First-principles data

Hf3FeC [Cmcm] by DFT (r2SCAN) => mean Bader charge (Hf) 1.33 e, mean Bader charge (Fe) -1.75 e, mean Bader charge (C) -2.24 e
Ca4 Cl5 P1 [C2/m] by r²SCAN+rVV10 => mean Bader charge (Ca) 1.53 e, mean Bader charge (P) -2.00 e, mean Bader charge (Cl) -0.83 e
Bi8 Ca3 Pd4 [Pbam] by r²SCAN+rVV10 => mean Bader charge (Ca) 1.39 e, mean Bader charge (Pd) -0.73 e, mean Bader charge (Bi) -0.16 e
Ti2RhPd [I4/mmm] by DFT (r2SCAN) => mean Bader charge (Ti) 1.34 e, mean Bader charge (Rh) -1.45 e, mean Bader charge (Pd) -1.24 e